Simulation summary

TiTa₃Mn₈ (P3m1) was studied in r2SCAN meta-GGA, where its magnitude of m_s(Ti) with SOC equals 0.24 μB. HfCo4Zn (F-43m) was studied in r2SCAN meta-GGA, where its ω_p equals 3.86 eV, its Fermi velocity v_F (rms) equals 2.54 ×10⁵ m/s, its electrical resistivity times electron MFP equals 9.56 ×10⁻¹⁶ Ω m² and its transport spin polarization P_t equals 12 %. The (001) surface plane of MnPd₆In (P4/mmm) (outermost layer PdIn, subsurface 2 Pd) was studied in r2SCAN meta-GGA, where its work function φ equals 4.50 eV. Cs₂Eu₂AsSb (P4mm) was studied in SCAN+rVV10, where its highest spin magnetic moment among all atomic sites equals 6.674 μB.